First-principles data

cubic Sr2FeMoO6
functional: r2SCAN
unit cell volume: 491.6 Å³
number of atoms in the cell: 40
volume per atom: 12.29 Å³

cubic Sb (space group Im-3m, no. 229)
functional: PET-OMat-S (machine-learned potential)
conventional cell volume: 54.54 Å³
number of atoms in the cell: 2

tetragonal CSi3 (space group P-4m2, no. 115)
functional: PBE
unit cell volume: 59.43 Å³
number of atoms in the cell: 4

orthorhombic Lu2ScHfN4 (space group Cmmm, no. 65)
functional: PET-OMat-S (machine-learned potential)
cell volume: 199.2 Å³
number of atoms in the cell: 16

orthorhombic NaBaP3O9 (space group P212121, no. 19)
functional: HSE06+D3
volume of the unit cell (Z = 4): 764.4 Å³

A15 V3Sb (space group Pm-3n, no. 223)
functional: MACE-MPA-0 (machine-learned potential)
unit cell volume (8 atoms): 121.1 Å³
volume per atom: 15.14 Å³

PtWS4 (space group R-3m)
functional: r2SCAN+rVV10
volume of the conventional unit cell (hexagonal axes): 347.5 Å³
number of atoms in the cell: 18

cubic Rb3LiSi4 (space group P213, no. 198)
functional: r2SCAN+rVV10
cell volume (64 atoms): 2036 Å³